{"formula": "V3O4F2", "sg": "P1", "xc": "r2SCAN+U", "m_h* at 26° from [1−10] [m_e]": 1.8, "m_h* at 9° from [111] [m_e]": 5.6, "m_h* at 18° from [01−1] [m_e]": 7.3}
{"formula": "Ba4CuO12Re2", "sg": "C2/m, monoclinic", "xc": "r2SCAN", "hole effective mass at 2 degrees from the crystallographic a direction [m_e]": 5.0, "m*_h,b [m_e]": 16}
{"formula": "Se3Tl2Zr", "sg": "P21/m, monoclinic", "xc": "r2SCAN+rVV10", "hole effective mass at 24 degrees from the crystallographic a direction [m_e]": 0.15, "m*_h,b [m_e]": 0.68, "m_h* at 9° from [101] [m_e]": 0.97}
{"formula": "Bi2FeGaO6", "sg": "Cm, monoclinic", "xc": "r2SCAN+U", "out-of-plane hole effective mass (⊥ ab) [m_e]": 0.78, "m*_h,b [m_e]": 1.3, "a-axis hole effective mass [m_e]": 4.1}
{"formula": "ordered Cs1.5Rb0.5ZnCl4", "sg": "P-3m1, trigonal", "xc": "r2SCAN+rVV10", "effective mass of holes in the a–b plane [m_e]": 6.8, "hole effective mass along c [m_e]": 16}
{"formula": "AgPS3", "sg": "C2/m", "xc": "r2SCAN", "m* of holes at 23° from the normal to (001) [m_e]": 1.1, "hole effective mass at 23 degrees from the crystallographic a direction [m_e]": 3.1, "m*_h,b [m_e]": 4.2}
{"formula": "Ag2Br2CuI", "sg": "Cmc21, orthorhombic", "xc": "r2SCAN+rVV10", "hole effective mass along c [m_e]": 1.5, "m*_h,b [m_e]": 2.0, "a-axis hole effective mass [m_e]": 2.8}
{"formula": "AsCaSbSrZn", "sg": "Cmc21, orthorhombic", "xc": "r2SCAN+rVV10", "a-axis hole effective mass [m_e]": 0.11, "hole effective mass along c [m_e]": 0.58, "m*_h,b [m_e]": 0.59}
{"formula": "BeCl4GaNa", "sg": "P21/m, monoclinic", "xc": "r2SCAN", "out-of-plane hole effective mass (⊥ ab) [m_e]": 0.83, "m*_h,b [m_e]": 1.5, "a-axis hole effective mass [m_e]": 1.8}
{"formula": "Ru3Sn2Ta2", "sg": "R3m, rhombohedral", "xc": "r2SCAN", "effective mass of holes in the a–b plane [m_e]": 0.92, "hole effective mass along c [m_e]": 0.44}
{"formula": "Na3NpPb2S6", "sg": "C2/m, monoclinic", "xc": "r2SCAN", "m*_h,b [m_e]": 0.99, "hole effective mass at 5° from the normal to the bc plane [m_e]": 1.6, "hole effective mass at 5° from the c axis [m_e]": 7.8}
{"formula": "MgV6O5F19", "sg": "P1", "xc": "r2SCAN+U+rVV10", "effective hole mass along a direction 3 degrees from the crystallographic b axis [m_e]": 4.6, "hole effective mass at 3 degrees from the crystallographic a direction [m_e]": 23}